At the HSE06+BSE level, monoclinic CH3I (space group P2_1/c, #14) shows a binding energy E_b of the lowest-energy direct exciton of 1.400 eV, an energy of the lowest optically active exciton of 3.159 eV and a refractive index at 589 nm including excitonic effects of 1.966.

According to HSE06 with spin–orbit coupling, monoclinic Bi2S3 (bismuth(III) sulfide) (space group C2/m, #12) has an undoped electrical conductivity over relaxation time at 300 K of 1.2e-05 ×10¹⁸ per Ω m s, an undoped electrical conductivity over relaxation time at 600 K of 0.012 ×10¹⁸ per Ω m s and an undoped electrical conductivity over relaxation time at 900 K of 0.15 ×10¹⁸ per Ω m s.